Calculated properties

## wurtzite CdO, -1% uniaxial strain along [11-20]
PET-OMat-S (machine-learned potential) results
strain-induced change in total energy: 0.333 meV per atom
axial stress under uniaxial loading (tensile positive): -0.646 GPa

## In2Al2P3Sb (R3m, no. 160), +2% biaxial strain in the (11-20) plane, other dimensions held
PET-OMat-S (machine-learned potential) results
strain-induced change in total energy: 8.720 meV per atom
mean in-plane stress σ∥ (positive = tensile): 2.615 GPa